compound; space group; case; method; remark; result
KTiPSe5; #12; (001) facet; r²SCAN+rVV10; -; E_surf 0.16 J/m^2
rhombohedral double perovskite Ba2BiSbO6; -; Bi-site vacancy; hybrid DFT (HSE06); -; "(3−/−) thermodynamic transition level above the valence band edge 0.43 eV; (3−/−) thermodynamic transition level below the conduction band edge 2.44 eV"
CdReO4Br; #12; -; r²SCAN with spin–orbit coupling; -; "valence-band spin-splitting energy 0.00 meV; spin-splitting parameter α of the valence band 0.00 eV Å; conduction-band spin splitting 0.00 meV; conduction-band spin-splitting constant α 0.00 eV Å"
Mg2MnTe3; #9; -; r²SCAN+rVV10; -; "avg. on-site spring constant k of Mg 80 N/m; avg. on-site spring constant k of Mn 89 N/m; avg. on-site spring constant k of Te 97 N/m"
TiTa2Ru3; #123; -; DFT (r2SCAN); -; "minimum titanium–ruthenium bond distance d_min 2.66 Å; minimum tantalum–ruthenium bond distance d_min 2.73 Å"
CuHg2GaTe4; #121; -; QSGW with the vertex; -; "fundamental gap from vertex-corrected quasiparticle self-consistent GW 0.63 eV; minimum direct band gap from QSGW with vertex corrections 0.63 eV"
Be4Al3Si5C7N3; #160; -; DD-r²SCANH; -; calculated E_g 1.99 eV
CaPt2Sb2; #11; -; DFT (r2SCAN); -; "L* value 74; redness (a*) 5; CIELAB b* 7; metric chroma C*_ab 8"
stillwellite-type BaBPO5; -; T/K = 600; DFT (r2SCAN); -; "cubic anharmonic force as a percentage of the harmonic force at classical thermal displacements 19; four-phonon percentage of the total scattering rate of heat-carrying phonons 23; wave-like tunneling share of κ_L in percent 34"
TaCr3Pt12; #123; -; DFT (r2SCAN); -; total spin magnetic moment with spin-orbit coupling 9.35 μB per formula unit
Ti4Co16CuNi3; #215; -; PET-OMat-S (machine-learned potential); -; formation energy per atom -0.11 eV per atom
SrMnGa2O6; #15; -; r²SCAN+U; -; "density ρ 4.87 g cm⁻³; formation energy ΔE_cp relative to the most competing phases 22 meV/atom"
K4TlAt5; #139; -; r²SCAN+rVV10; -; "n(At 6p) per atom summed over filled states 5.6; band center ε_6p − E_VBM of occupied At states -1.33 eV"
Ca2HfO4; #55; O self-interstitial; r²SCAN with HSE06 band edges; further charges may be stable; "ZPL position for electron capture by a center of charge -1 3.17 eV; d_FC (electron capture, initial charge state -1) 1.54 eV; average phonon energy ⟨ħω⟩ for electron trapping at a defect of charge -1 60 meV; Huang–Rhys factor S (lower bound, electron capture, q = -1) 25.7; classical barrier for nonradiative electron capture in the -1 charge state 0.43 eV; free-to-bound emission peak (radiative electron capture, initial q = -1) 1.64 eV"
ordered CdSe0.75S0.25; #31; -; r²SCAN and r²SCAN+rVV10; -; "maximum Pockels coefficient r_max 3.72 pm/V; (n³r)_max 57.1 pm/V; maximum n³r/ε with ε along the applied field 5.83 pm/V"
CaMnO(BO3); #62; -; r²SCAN+U shifted to the HSE06 gap; -; "absorption threshold for vertical transitions at α = 1 μm⁻¹ 3.73 eV; calculated offset of the absorption onset above the band gap 0.27 eV; absorption threshold for vertical transitions at α = 10 μm⁻¹ 4.17 eV; absorption coefficient at 589 nm from direct transitions 0.00 per μm; photovoltaic efficiency limit of a 0.5 μm film from direct optical transitions 0.5 %"
Ba6IrS2Br3; C2/m; -; r²SCAN+rVV10; -; "n(Br 4p) per atom summed over filled states 5.8; bromine 4p band centre (filled states only, Fermi level at zero) -6.09 eV"
Co3Ag2Ni; #12; -; DFT (PBEsol); -; magnetic moment 0.89 Bohr magnetons per atom
Bi7CoAl8(BO3)16; C2; -; DFT (r2SCAN); the magnetic order is undecided; magnetic moment 0.05 Bohr magnetons per atom
ordered Mg0.5Cd0.25Zn0.25Se; #121; Al incorporated on the Zn sublattice; r²SCAN+rVV10 with HSE06 band edges; -; "(0/+) thermodynamic transition level above the valence band edge 2.68 eV; (0/+) thermodynamic transition level below the conduction band edge 0.04 eV"
MnCuAu4; #123; -; DFT (r2SCAN); -; "plasma frequency 5.92 eV; Fermi-surface rms average of v_F 8.47 ×10⁵ m/s; electrical resistivity times electron MFP 12.4 ×10⁻¹⁶ Ω m²; smallest principal plasma frequency 5.09 eV; plasma frequency along the direction where it is highest 6.29 eV; product of bulk resistivity and mean free path (ρ_0λ) along the optimal axis 11.0 ×10⁻¹⁶ Ω m²"
monolayer SnSe in contact with AuIn2(111); -; -; r²SCAN+rVV10; -; "unrelaxed interfacial cleavage energy 0.672 J/m^2; sheet-to-surface distance 2.64 Å; contact work function 4.21 eV; vacuum level with the sheet relative to that without it -0.134 eV"
VMo3N4; #187; strained +1.2% in shear between [0001] and [1-100]; DFT (PBEsol); -; "DOS within ~0.2 eV of E_F 0.364 states/eV per atom; total energy per atom referenced to zero strain 1.076 meV/atom; shear stress τ 3.062 GPa"
Y8PtCu2; #12; -; DFT (r2SCAN); -; "electric field gradient V_zz at Cu -4.57 ×10²¹ V/m²; EFG asymmetry parameter η at the Cu site 0.74; absolute value of eQV_zz/h at the copper nucleus 24.3 MHz; highest nuclear quadrupole resonance frequency of copper 13.2 MHz"